Computed values

optB86b-vdW gives P₂S (P3₁21) a volume of the unit cell of 209.9 Å³ and a number of atoms in the cell of 9. SevenNet-l3i5+D3(BJ) (machine-learned potential) gives SOBr₂ (P2₁/m) a volume of the unit cell of 216.9 Å³ and a number of formula units Z of 2. DFT-PBE gives SiSn (P-3m1) a volume of the unit cell of 110.2 Å³, a number of atoms in the cell of 4 and a volume per atom of 27.56 Å³. DFT-HSE06 predicts that Al₂PtRu₂IrMn₂ (P4̄m2) has a volume of the unit cell of 110.2 Å³, a number of atoms in the cell of 8 and a volume per atom of 13.77 Å³. DFT-PBEsol predicts that BeCuAs (P6₃/mmc) has a volume of the unit cell of 80.23 Å³, a number of atoms in the cell of 6 and a volume per atom of 13.37 Å³. DFT-PBEsol gives Zn₂Cd₃S₅ (Cm) a volume of the unit cell of 447.9 Å³, a number of formula units Z of 2 and a volume per atom of 22.40 Å³. WC predicts that AlNi₂Ti (Fm3̄m) has a volume of the unit cell (16 atoms) of 199.5 Å³ and a volume per atom of 12.47 Å³. r2SCAN+rVV10 gives cesium hexabromobismuthate(III) (Cs₃BiBr₆) (Fm3̄m) a volume of the unit cell of 1856 Å³, a number of formula units Z of 4 and a volume per atom of 46.39 Å³. DFT (LDA) predicts that SnIn₂STe₂ (P3m1) has a volume of the unit cell of 160.4 Å³ and a number of formula units Z of 1. DFT-r2SCAN predicts that Ag5SnSe6 (C2/m) has a volume of the unit cell (24 atoms) of 522.5 Å³. DFT-r2SCAN predicts that AlCaSi (C2/m) has a volume of the unit cell (12 atoms) of 283.0 Å³. DFT-r2SCAN gives sodium hexafluoroindate (Na₃InF₆) (Fm3̄m) a volume of the unit cell of 593.4 Å³ and a number of formula units Z of 4. optB86b-vdW gives ReGe₂ (C2/m) a volume of the unit cell of 196.6 Å³, a number of formula units Z of 4 and a volume per atom of 16.38 Å³. DFT-r2SCAN predicts that Al₃LiNa₆Ge₂O₁₂ (Pc) has a volume of the unit cell (48 atoms) of 602.9 Å³. DFT (LDA) gives W₅Nb₃ (Im3̄m) a volume of the unit cell (16 atoms) of 256.1 Å³. r2SCAN+rVV10 predicts that ZnK₂Se₂ (Ibam) has a volume of the unit cell (20 atoms) of 574.2 Å³.